Calculations on tetragonal sodium iridium oxide (Na4IrO5) (space group I4, tetragonal) with r2SCAN yield a density of 4.93 g/cm³, an energy above competing phases of 75 meV/atom and a cohesive energy of 3.96 eV/atom.
Calculations on monoclinic ScMg5Pd6 intermetallic (space group P2/m, monoclinic) with r2SCAN yield a volume of 16.1 Å³ per atom.
With r2SCAN, we obtain for the (001) face of monoclinic nickel palladium boride (Ni2Pd16B3) (space group C2/m, monoclinic) a work function of 4.89 eV.
Calculations on rhombohedral La2Am intermetallic (space group R-3m, rhombohedral) with r2SCAN yield a reflectance (450 nm) of 63 %, a reflectance (550 nm) of 64 %, a reflectance (633 nm) of 64 % and a reflectance (650 nm) of 64 %.
With r²SCAN+U, we obtain for MgCrAs2O7 (space group P21/c) a formation energy of -1.89 eV per atom.
With PBEsol, we obtain for Mn3Co4Al (space group Cmmm) a calculated band gap of 0.00 eV.
With r2SCAN, we obtain for tetragonal ZrCoGa5 intermetallic (space group P4/mmm, tetragonal) a nearest neighbours (Co–Ga) of 2.42 Å, a nearest neighbours (Ga–Ga) of 2.56 Å and a nearest neighbours (Zr–Ga) of 2.88 Å.
Calculations on CaBr2 (space group R-3m) with r²SCAN+D3(BJ) (remark: without LO-TO splitting) yield a highest zone-center phonon frequency of 219 cm⁻¹.